CaVO$_2$ (space group R$\bar{3}$m, no. 166); HSE06; largest absolute integrated magnetization in any V atomic sphere: 2.22 μ_B
MnGe5Cl12 (space group C2/m); HSE06; largest absolute integrated magnetization in any Mn atomic sphere: 4.51 μ_B
Mn$_2$VO$_4$ (space group P1, no. 1); HSE06; largest absolute integrated magnetization in any Mn atomic sphere: 4.16 μ_B; largest absolute integrated magnetization in any V atomic sphere: 1.51 μ_B
MgFeCrO4 (space group P4122); HSE06; largest absolute integrated magnetization in any Fe atomic sphere: 4.05 μ_B; largest absolute integrated magnetization in any Cr atomic sphere: 2.48 μ_B; largest absolute integrated magnetization in any O atomic sphere: 0.20 μ_B